Simulation summary

## MnAl2TiO6 (#146)
r2SCAN+U results
average manganese spin moment with its induced spin polarisation included: 5 Bohr magnetons

## PrAuPb (#186)
PET-OMat-S (machine-learned potential) results
min. optical phonon freq. at Γ (imag. as negative): 50.85 cm⁻¹

## Ba6Y2W3O18 (#166), hole carriers
r2SCAN + SOC results
S (300 K, doping 1e+18 cm⁻³): 760 uV/K
S (300 K, doping 1e+19 cm⁻³): 562 uV/K
S (300 K, doping 1e+20 cm⁻³): 368 uV/K
S (300 K, doping 1e+21 cm⁻³): 188 uV/K

## SrLaI4 (C2/c), (110) surface, ending in SrI over I
r2SCAN+rVV10 results
mean tensile surface stress (τ_11 + τ_22)/2: 0.2 N/m

## PbO2 (lead dioxide) (#11)
r2SCAN+rVV10 results
hole mass 6° off the c-axis: 1.3 mₑ
hole effective mass along the b axis: 6.6 mₑ
hole mass 6° off the bc-plane normal: 10 mₑ

## MoSbBi (#139)
rVV10 results
min. optical phonon freq. at Γ (imag. as negative): 10.12 cm⁻¹

## Mg2La2Ag3AuAl2 (#5)
GGA-PBEsol results
density of states within about 0.2 eV of the Fermi energy: 0.745 states/eV per atom

## glassy 29.9Al2O3-49.4SiO2-20.8HfO2 (mol%)
r2SCAN+rVV10 results
remark: a learned potential made the glass
Cahill-Pohl minimum thermal conductivity at 300 K: 1.1 W/m·K
Cahill-Pohl minimum thermal conductivity at high temperature: 1.3 W/m·K
longitudinal sound velocity: 5.77 km s⁻¹
transverse sound velocity v_t: 3.28 km s⁻¹

## MgAl2O4(100)/NdS2(100) heterointerface
r2SCAN+rVV10 with HSE06 band edges results
remark: 4f levels left out
valence band offset of MgAl2O4 with respect to NdS2: -2.68 eV
conduction band offset of MgAl2O4 with respect to NdS2: 3.57 eV

## 1T-tin disulfide, antimony replacing tin (Sb_Sn)
r2SCAN+rVV10 with HSE06 band edges results
no. of unpaired e⁻ (charge +1): 0.00
no. of unpaired e⁻ (charge 0): 1
no. of unpaired e⁻ (charge -1): 0.00

## VSi2C3 (#156)
r²SCAN results
min. optical phonon freq. at Γ (imag. as negative): 157.3 cm⁻¹

## V3Fe (P4/mmm)
r²SCAN results
real part of the relative permittivity at 633 nm: -1.4
ε″(633 nm): 26